| formula | symmetry | system | method | third-order anharmonic force in classically sampled thermal configurations as a percent of the harmonic force | Γ_4ph as a percentage of Γ_total for heat-carrying phonons | coherence contribution to lattice thermal conductivity in percent |
|---|---|---|---|---|---|---|
| orthorhombic CaAl2SiN4 | Pmn2_1 | at 300 K | r2SCAN | 13 | 2 | 1 |